Calculated properties

Compound	Space group	Functional	Result
Fe₃O₅	No. 15	r²SCAN+U	cell volume (Z = 4) 321.6 Å³
Zn₂Li₁₅Si₃	No. 166	DFT-PBE	cell volume (hexagonal axes) 910.2 Å³; number of formula units Z 3; volume per atom 15.17 Å³
Al₈Fe₅	No. 217	DFT-r2SCAN	cell volume 683.8 Å³; number of atoms in the cell 52; volume per atom 13.15 Å³
Ga₄PNSb₂	No. 38	DFT-r2SCAN	cell volume 346.2 Å³; number of formula units Z 2; volume per atom 21.64 Å³
WNbS₂Te₂	No. 8	r²SCAN+D3(BJ)	cell volume 540.8 Å³; number of formula units Z 4
Sn₃AuAg	No. 15	DFT-r2SCAN	cell volume (40 atoms) 945.2 Å³
Ta₂LiNaO₆	No. 225	DFT-PBEsol	cell volume 489.6 Å³; number of formula units Z 4; volume per atom 12.24 Å³
Ta₄AuC₂Bi	No. 187	DFT-PBEsol	cell volume 123.0 Å³; number of formula units Z 1
TaSc₂C₂	No. 15	PET-MAD-S 1.6 (machine-learned potential)	cell volume 293.6 Å³; number of atoms in the cell 20; volume per atom 14.68 Å³
TiZrHf₆O₁₆	No. 38	SevenNet-0 (machine-learned potential)	cell volume 538.7 Å³; number of formula units Z 2; volume per atom 11.22 Å³
calcite-type FeCO₃	-	optB88-vdW	cell volume (hexagonal axes, 30 atoms) 291.0 Å³; volume per atom 9.700 Å³
beta-GaS	-	PBE+D3(BJ)	cell volume (Z = 4) 171.8 Å³; volume per atom 21.47 Å³
Li2CaGe	Fm-3m	DFT-r2SCAN	cell volume 286.1 Å³; number of atoms in the cell 16
XA-type AlFeTi₂	-	DFT-r2SCAN	cell volume (Z = 4) 238.1 Å³
ScCaRaSbO₆	No. 216	DFT-r2SCAN	cell volume (Z = 4) 545.6 Å³
Al₂CuNi	No. 123	DFT (LDA)	cell volume 47.58 Å³; number of atoms in the cell 4; volume per atom 11.90 Å³